Computed values

orthorhombic SnFeZnO4(101) (Imma), terminated by a half-occupied layer of Fe over Zn by DFT (r2SCAN) => outward displacement of the outermost Fe atoms relative to the slab centre -0.14 angstrom